Q: What does DFT-r2SCAN give for CaCuIrO₅ (calcium copper iridium oxide) (space group P1, No. 1)?
A: The Cv (T = 50 K) is 27.2 J/(mol K), the Cv (T = 100 K) is 68.8 J/(mol K), the Cv (T = 200 K) is 125.6 J/(mol K), the Cv (T = 298 K) is 156.0 J/(mol K), the Cv (T = 600 K) is 186.4 J/(mol K) and the Cv (T = 1000 K) is 194.4 J/(mol K).

Q: What does PBEsol+DMFT give for SrPdP (space group P-6m2)?
A: The electronic specific heat coefficient C_el/T is 2.832 mJ/(mol K²).

Task: estimate the r²SCAN+rVV10 result for Ca₁₁ZnSb₉ (calcium zinc antimonide) (space group Iba2, No. 45).
Answer: E_above_hull 0.0 meV atom⁻¹, cohesive energy per atom 3.59 eV/atom, electronic density of states at the Fermi level N(E_F) 0.21 per eV per atom, band value of the electronic specific heat coefficient 10.1 mJ/(mol K²), mass per unit volume 4.39 g cm⁻³ and energy of formation including the spin-orbit interaction -1.154 eV/atom

Q: What does DFT-r2SCAN give for intermetallic Hf₄CoAu (space group P4/mmm, No. 123)?
A: The E_above_hull is 24 meV atom⁻¹, the cohesive energy per atom is 5.94 eV/atom, the electronic density of states at the Fermi level N(E_F) is 0.65 per eV per atom, the band value of the electronic specific heat coefficient is 9.18 mJ/(mol K²), the mass per unit volume is 14.1 g cm⁻³ and the energy of formation including the spin-orbit interaction is -0.355 eV/atom.

Q: What does DFT-r2SCAN give for Sr₂Re₆S₁₁ (strontium rhenium sulfide) (space group R3̄c, No. 167)?
A: The Cv (T = 50 K) is 89 J/(mol K), the Cv (T = 100 K) is 217 J/(mol K), the Cv (T = 200 K) is 367 J/(mol K), the Cv (T = 298 K) is 420 J/(mol K), the Cv (T = 600 K) is 460 J/(mol K) and the Cv (T = 1000 K) is 469 J/(mol K).

Task: estimate the DFT-r2SCAN result for ordered Hf₀.₇₅Ti₀.₂₅O₂ (space group P4̄3m, No. 215).
Answer: softest optical mode frequency at q = 0 (negative if unstable) 103.3 cm⁻¹, direction-averaged CLTE at 300 K 6.759 10⁻⁶/K, heat-capacity-weighted average of the mode Grüneisen parameters at 300 K 1.726, isobaric heat capacity at 300 K 56.31 J/(mol K) and entropy S at T = 298.15 K 55.77 J/(mol K)

Task: estimate the r²SCAN+rVV10 result for ordered W₀.₅Mo₀.₅S₂ (space group P6̄m2, No. 187).
Answer: Cv (T = 50 K) 8.4 J/(mol K), Cv (T = 100 K) 25.2 J/(mol K), Cv (T = 200 K) 51.6 J/(mol K), Cv (T = 298 K) 62.7 J/(mol K), Cv (T = 600 K) 71.4 J/(mol K) and Cv (T = 1000 K) 73.5 J/(mol K)

Q: What does r²SCAN, harmonic give for Ag₂CdSiTe₄ (space group I4̄, No. 82)?
A: The band-edge frequency ratio f_upper/f_lower of the first phononic bandgap calculated with r2SCAN (1 if no gap exists) is 2.04, the zero-point energy (r2SCAN) is 22.7 meV atom⁻¹ and the vib. entropy (298 K, r2SCAN) is 363.2 J/(mol K).

Task: estimate the DFT-r2SCAN result for BiAl2S4 (space group P4/nnc).
Answer: vib. entropy (50 K) 24.5 J/(mol K), vib. entropy (100 K) 65.8 J/(mol K), vib. entropy (200 K) 140.7 J/(mol K), vib. entropy (298 K) 197.4 J/(mol K), vib. entropy (600 K) 310.1 J/(mol K) and vib. entropy (1000 K) 396.9 J/(mol K)

Q: What does DFT-r2SCAN give for intermetallic Zr₆Fe₅Co (space group Immm, No. 71)?
A: The E_above_hull is 97 meV atom⁻¹, the cohesive energy per atom is 5.26 eV/atom, the electronic density of states at the Fermi level N(E_F) is 0.45 per eV per atom, the band value of the electronic specific heat coefficient is 12.6 mJ/(mol K²) and the mass per unit volume is 7.57 g cm⁻³.

Q: What does DFT-r2SCAN give for intermetallic SrPtZn (space group P6₃/mmc, No. 194)?
A: The E_above_hull is 0.0 meV atom⁻¹, the cohesive energy per atom is 3.76 eV/atom, the electronic density of states at the Fermi level N(E_F) is 0.36 per eV per atom, the band value of the electronic specific heat coefficient is 2.55 mJ/(mol K²), the mass per unit volume is 8.20 g cm⁻³ and the energy of formation including the spin-orbit interaction is -0.744 eV/atom.

Task: estimate the DFT-r2SCAN result for Mn2Ni3Al (space group P-3m1).
Answer: E_above_hull 11 meV atom⁻¹, cohesive energy per atom 4.42 eV/atom, electronic density of states at the Fermi level N(E_F) 0.72 per eV per atom, band value of the electronic specific heat coefficient 10.14 mJ/(mol K²) and mass per unit volume 7.14 g cm⁻³

Q: What does DFT-r2SCAN give for Zr2CN4 (space group P-3m1)?
A: The softest optical mode frequency at q = 0 (negative if unstable) is 150.5 cm⁻¹, the direction-averaged CLTE at 300 K is 6.036 10⁻⁶/K, the α_⊥c(300 K) is 6.569 10⁻⁶/K, the linear thermal expansivity along c at 300 K is 4.970 10⁻⁶/K, the heat-capacity-weighted average of the mode Grüneisen parameters at 300 K is 1.376 and the isobaric heat capacity at 300 K is 119.56 J/(mol K).

Task: estimate the DFT-r2SCAN result for intermetallic SrLaAg₁₀ (space group Pmmm, No. 47).
Answer: E_above_hull 20 meV atom⁻¹, cohesive energy per atom 3.04 eV/atom, electronic density of states at the Fermi level N(E_F) 0.49 per eV per atom, band value of the electronic specific heat coefficient 13.8 mJ/(mol K²) and mass per unit volume 8.43 g cm⁻³

Task: estimate the DFT-r2SCAN result for Ni4Pt3 (space group I4/mmm).
Answer: E_above_hull 59 meV atom⁻¹, cohesive energy per atom 5.15 eV/atom, electronic density of states at the Fermi level N(E_F) 0.84 per eV per atom, band value of the electronic specific heat coefficient 13.86 mJ/(mol K²), mass per unit volume 15.27 g cm⁻³ and energy of formation including the spin-orbit interaction -0.053 eV/atom

Q: What does DFT-r2SCAN give for ZrTa₃C₄ (zirconium tantalum carbide) (space group I4/mmm, No. 139)?
A: The E_above_hull is 17 meV atom⁻¹, the cohesive energy per atom is 8.28 eV/atom, the electronic density of states at the Fermi level N(E_F) is 0.29 per eV per atom, the band value of the electronic specific heat coefficient is 5.52 mJ/(mol K²), the mass per unit volume is 12.3 g cm⁻³ and the energy of formation including the spin-orbit interaction is -0.769 eV/atom.

Q: What does DFT-PBEsol give for delafossite AgAlO₂ (space group R3̄m, No. 166)?
A: The direction-averaged CLTE at 300 K is 7.117 10⁻⁶/K, the heat-capacity-weighted average of the mode Grüneisen parameters at 300 K is 1.286, the isobaric heat capacity at 300 K is 74.20 J/(mol K) and the entropy S at T = 298.15 K is 71.16 J/(mol K).

Q: What does DFT-r2SCAN give for Ba₂In₇Ge (barium indium germanide) (space group P4̄m2, No. 115)?
A: The E_above_hull is 24 meV atom⁻¹, the cohesive energy per atom is 2.95 eV/atom, the electronic density of states at the Fermi level N(E_F) is 0.26 per eV per atom, the band value of the electronic specific heat coefficient is 6.1 mJ/(mol K²) and the mass per unit volume is 6.44 g cm⁻³.

Q: What does PBEsol+DMFT give for rhombohedral Ni₃C?
A: The electronic specific heat coefficient C_el/T is 8.304 mJ/(mol K²).

Task: estimate the PBEsol+DMFT result for the (110) surface of InNiSb (space group F-43m) (8.7 Å film).
Answer: electronic specific heat coefficient C_el/T 3.072 mJ/(mol K²)

Task: estimate the r²SCAN+rVV10 result for PtTe (space group R-3m).
Answer: Cv (T = 50 K) 21.2 J/(mol K), Cv (T = 100 K) 38.0 J/(mol K), Cv (T = 200 K) 46.4 J/(mol K), Cv (T = 298 K) 48.2 J/(mol K), Cv (T = 600 K) 49.4 J/(mol K) and Cv (T = 1000 K) 49.8 J/(mol K)
In experiments on PtTe (C2/m), the heat capacity is 11.93 cal/(mol K) (298 K).

Q: What does DFT-r2SCAN give for CrPd9Cu2 (space group P4/mmm)?
A: The E_above_hull is 9 meV atom⁻¹, the cohesive energy per atom is 4.11 eV/atom, the electronic density of states at the Fermi level N(E_F) is 1.23 per eV per atom, the band value of the electronic specific heat coefficient is 34.8 mJ/(mol K²) and the mass per unit volume is 10.97 g cm⁻³.

Q: What does DFT-r2SCAN give for HfSi (space group Cmcm)?
A: The softest optical mode frequency at q = 0 (negative if unstable) is 117.8 cm⁻¹, the direction-averaged CLTE at 300 K is 7.347 10⁻⁶/K, the heat-capacity-weighted average of the mode Grüneisen parameters at 300 K is 1.641, the isobaric heat capacity at 300 K is 44.76 J/(mol K) and the entropy S at T = 298.15 K is 54.04 J/(mol K).

Task: estimate the PBEsol+DMFT result for the (110) face of intermetallic TaRh₂Al (space group P4/mmm, No. 123) (4.1 Å slab).
Answer: electronic specific heat coefficient C_el/T 6.848 mJ/(mol K²)

Task: estimate the PBEsol+DMFT result for V₂Mn₃Si (vanadium manganese silicide) (space group R3̄m, No. 166).
Answer: electronic specific heat coefficient C_el/T 58.620 mJ/(mol K²)

Task: estimate the PET-OMAD-S (machine-learned potential) result for B1 LaAs.
Answer: direction-averaged CLTE at 300 K 12.28 10⁻⁶/K, heat-capacity-weighted average of the mode Grüneisen parameters at 300 K 1.974, isobaric heat capacity at 300 K 49.90 J/(mol K) and entropy S at T = 298.15 K 90.16 J/(mol K)

Q: What does DFT-r2SCAN give for Sr₂CuZn₄Si₃ (strontium copper zinc silicide) (space group P4̄m2, No. 115)?
A: The E_above_hull is 69 meV atom⁻¹, the cohesive energy per atom is 3.05 eV/atom, the electronic density of states at the Fermi level N(E_F) is 0.28 per eV per atom, the band value of the electronic specific heat coefficient is 6.5 mJ/(mol K²) and the mass per unit volume is 5.19 g cm⁻³.

Task: estimate the r²SCAN+rVV10 result for Ce2NiBi4 (space group P-4m2).
Answer: E_above_hull 0.0 meV atom⁻¹, cohesive energy per atom 4.08 eV/atom, electronic density of states at the Fermi level N(E_F) 0.48 per eV per atom, band value of the electronic specific heat coefficient 7.91 mJ/(mol K²), mass per unit volume 9.96 g cm⁻³ and energy of formation including the spin-orbit interaction -0.673 eV/atom

Task: estimate the DFT-r2SCAN result for intermetallic ZrV₂Al₄ (space group I4/mmm, No. 139).
Answer: E_above_hull 0.0 meV atom⁻¹, cohesive energy per atom 4.67 eV/atom, electronic density of states at the Fermi level N(E_F) 0.26 per eV per atom, band value of the electronic specific heat coefficient 4.20 mJ/(mol K²) and mass per unit volume 4.46 g cm⁻³

Q: What does r²SCAN+U give for NiU₂O₆ (nickel uranium oxide) (space group P321, No. 150)?
A: The Cv (T = 50 K) is 29.7 J/(mol K), the Cv (T = 100 K) is 81.0 J/(mol K), the Cv (T = 200 K) is 152.1 J/(mol K), the Cv (T = 298 K) is 183.6 J/(mol K), the Cv (T = 600 K) is 212.4 J/(mol K) and the Cv (T = 1000 K) is 219.6 J/(mol K).

Q: What does PBEsol+DMFT give for NiAlP (space group F-43m)?
A: The electronic specific heat coefficient C_el/T is 1.305 mJ/(mol K²).

Q: What does DFT-r2SCAN give for intermetallic Mg₂RhGa₃ (space group C2/c, No. 15)?
A: The E_above_hull is 93 meV atom⁻¹, the cohesive energy per atom is 3.24 eV/atom, the electronic density of states at the Fermi level N(E_F) is 0.22 per eV per atom, the band value of the electronic specific heat coefficient is 3.18 mJ/(mol K²) and the mass per unit volume is 5.97 g cm⁻³.